{"formula": "monoclinic Co2Ni3Pt4", "sg": "C2/m", "case": "(100) surface plane, slab thickness = 12.2 Å", "xc": "PBEsol+DMFT", "electronic heat capacity coefficient [mJ/(mol K²)]": 196.56}
{"formula": "orthorhombic Fe2Rh3Si", "sg": "Cmmm", "xc": "DFT-r2SCAN", "energy above the convex hull [meV/atom]": 35, "cohesive energy [eV/atom]": 5.51, "density of states at the Fermi energy [per eV per atom]": 0.48, "Sommerfeld parameter γ from the bare DOS at E_F [mJ/(mol K²)]": 6.78, "density ρ [g/cm³]": 9.48}
{"formula": "tetragonal Fe6Mn3Ni2Pd", "sg": "P4/mmm", "xc": "PBEsol+DMFT", "electronic heat capacity coefficient [mJ/(mol K²)]": 144.5}
{"formula": "tetragonal As4BeCdGe2", "sg": "I-4", "xc": "DFT-PBEsol", "wavenumber of the lowest-lying optical phonon at the Brillouin zone centre (negative if imaginary) [cm⁻¹]": 62.90, "α_V/3 (300 K) [ppm/K]": 5.796, "Gruneisen gamma at 300 K": 0.692, "isobaric heat capacity at 300 K [J/(mol K)]": 181.60, "third-law entropy at 298.15 K [J/(mol K)]": 255.12}